formula  symmetry  theory  result
TaWGe  P-62m  PET-MAD-S 1.6 (machine-learned potential)  volume of the conventional unit cell 143.4 Å³; number of atoms in the cell 9; volume per atom 15.94 Å³
Au₆Ba₂Sn₃  P6̄2m  DFT (r2SCAN)  unit cell volume 291.7 Å³; number of atoms in the cell 11
Ag₃Au₃In₂  C2  DFT (r2SCAN)  cell volume V 588.1 Å³; number of formula units Z 4; volume per atom 18.38 Å³
AgLa₂Sc  P4mm  DFT (PBEsol)  conventional cell volume 106.6 Å³; number of atoms in the cell 4
SSeSn  P3m1  PET-MAD-S 1.6+D3(BJ) (machine-learned potential)  volume of the conventional unit cell 219.8 Å³; number of atoms in the cell 9
Ca₂K₃O₆Sb  Fddd  PET-OMat-S (machine-learned potential)  cell volume V (Z = 8) 1483 Å³; volume per atom 15.44 Å³
CoFeH₆Rb  P3m1  DFT (r2SCAN)  unit cell volume (9 atoms) 142.7 Å³
Ta10NiIr  P-1  N12  cell volume V (12 atoms) 201.2 Å³; volume per atom 16.76 Å³
AlLaPdPt  R3m  DFT (r2SCAN)  conventional cell volume (hexagonal axes) 250.4 Å³; number of formula units Z 3; volume per atom 20.87 Å³
cadmium(II) selenide  I4̄3m  DFT (LDA)  unit cell volume 560.0 Å³; number of atoms in the cell 16
AgLiSc₂Se₃Te  P1  vdW-DF-cx  volume of the unit cell (8 atoms) 226.0 Å³
Au₂Ba₅O₈  I4/mmm  DFT (r2SCAN)  unit-cell volume 525.9 Å³; number of atoms in the cell 30; volume per atom 17.53 Å³
pyrochlore LHO  -  DFT (r2SCAN)  volume of the unit cell 1250 Å³; number of formula units Z 8
Mo4Ru5Ag  C2/m  PET-MAD-S 1.6 (machine-learned potential)  conventional cell volume 293.2 Å³; number of atoms in the cell 20
CdCu₂  I4₁/amd  DFT (PBEsol)  unit cell volume 169.9 Å³; number of formula units Z 4; volume per atom 14.16 Å³
Sr2TiNbO6  I4/m  MACE-MPA-0 (machine-learned potential)  conventional cell volume (20 atoms) 258.2 Å³
As₂Au₄PdSn  Immm  hybrid DFT (HSE06)  cell volume (Z = 2) 307.9 Å³
TaW₂  Fmmm  DFT (PBEsol)  volume of the unit cell (12 atoms) 194.4 Å³
NiPdPtTa  I4̄m2  DFT (r2SCAN)  volume of the unit cell 114.7 Å³; number of formula units Z 2
Br₅CoCs₃  I4/mcm  r2SCAN+rVV10  conventional cell volume 1351 Å³; number of atoms in the cell 36; volume per atom 37.53 Å³
Al₂B₃InSb₆  Cm  DFT (r2SCAN)  unit cell volume 588.9 Å³; number of formula units Z 2; volume per atom 24.54 Å³
AgBMgO₃  P6₃/mmc  MACE-MPA-0 (machine-learned potential)  conventional cell volume 131.0 Å³; number of formula units Z 2; volume per atom 10.91 Å³
CrO₆W  Pmma  DFT (PBE)  conventional cell volume (16 atoms) 233.5 Å³
hcp technetium  P6₃/mmc  DFT (PBE)  conventional cell volume (2 atoms) 28.79 Å³; volume per atom 14.40 Å³